DFT results

* MnPd in P4/mmm: hybrid DFT (HSE06) (remark: not the ground state) magnetic moment per formula unit 4.68 μB
* BiAsTeSe2 in R3m: optB86b-vdW total spin moment per formula unit 0.00 μB
* FeYC in P4/nmm: DFT-PBE total spin moment 0.00 μB/formula unit
* Al2K3As3 in P21/m: r2SCAN+rVV10 M_tot per f.u. 0.00 Bohr magnetons
* Mn3NiZnAl in P3m1: DFT (r2SCAN) total magnetic moment per formula unit 12.07 μB
* CdMoF6 in R-3: r2SCAN+U total magnetic moment 2.0 μB/formula unit
* Ca3Pd2C12 in R-3m: DFT (r2SCAN) net moment per formula unit 0.00 μB
* IrSbS in Pmn21: r2SCAN+rVV10 net moment 0.00 μB/formula unit
* GeTe in R-3m: r2SCAN+D4 net moment per formula unit 0.00 μB
* Au2V in Immm: PBEsol+SOC (remark: not the ground state) total magnetic moment 1.62 μB per formula unit
* NaNpO5C in Pmn21: DFT (r2SCAN) magnetic moment per formula unit 2.0 μB
* TiScP in Pnma: DFT (r2SCAN) total magnetic moment 0.00 μB/formula unit
* Nb2PtSe7 in C2/m: r2SCAN+D4 net magnetic moment 0.00 μB per formula unit
* Ta5B12 in R-3m: DFT (r2SCAN) total spin moment per formula unit 0.00 μB
* LiRh4AlGe2 in R-3m: DFT (r2SCAN) M_tot 0.00 μB per formula unit
* AlZnTa in Cmcm: DFT (r2SCAN) total magnetic moment 0.00 μB per formula unit